With DFT (r2SCAN), we obtain for O on N's site next to Si on B's site in BN [F-43m] a lowest energy found at a separation of 2.99 Å relative to the nearest-neighbor pair (charge state +2) of -0.27 eV.